{"formula": "Mo0.5W0.5Te2 on SnSe2", "xc": "HSE06 with r²SCAN's spin-orbit shift", "remark": "unreliable, as it has next to no gap", "theoretical E_g(SnSe2) [eV]": 1.45, "theoretical E_g(Mo0.5W0.5Te2) [eV]": 1.29}
{"formula": "monolayer PtSe2 stacked on monolayer SnSb2Te4", "xc": "HSE06 with r²SCAN's spin-orbit shift", "theoretical E_g(SnSb2Te4) [eV]": 0.585, "theoretical E_g(PtSe2) [eV]": 1.741}
{"formula": "monolayer ZrNCl stacked on monolayer PbI2", "xc": "HSE06 with r²SCAN's spin-orbit shift", "theoretical E_g(PbI2) [eV]": 2.54, "theoretical E_g(ZrNCl) [eV]": 2.88}
{"formula": "CH on PbFI", "xc": "HSE06 with r²SCAN's spin-orbit shift", "theoretical E_g(PbFI) [eV]": 2.77, "theoretical E_g(CH) [eV]": 4.32}
{"formula": "monolayer WSeTe stacked on monolayer WSSe", "xc": "HSE06 with r²SCAN's spin-orbit shift", "theoretical E_g(WSSe) [eV]": 1.90, "theoretical E_g(WSeTe) [eV]": 1.49}
{"formula": "CF on PdS2", "xc": "HSE06 with r²SCAN's spin-orbit shift", "theoretical E_g(PdS2) [eV]": 2.21, "theoretical E_g(CF) [eV]": 4.91}
{"formula": "monolayer WSe2 stacked on monolayer W0.75Mo0.25Se2", "xc": "HSE06 with r²SCAN's spin-orbit shift", "theoretical E_g(W0.75Mo0.25Se2) [eV]": 1.74, "theoretical E_g(WSe2) [eV]": 1.72}
{"formula": "monolayer LaOCl stacked on monolayer PbI2", "xc": "HSE06 with r²SCAN's spin-orbit shift", "theoretical E_g(PbI2) [eV]": 2.54, "theoretical E_g(LaOCl) [eV]": 5.90}
{"formula": "PbI2 on HfSSe", "xc": "HSE06 with r²SCAN's spin-orbit shift", "theoretical E_g(HfSSe) [eV]": 1.41, "theoretical E_g(PbI2) [eV]": 2.54}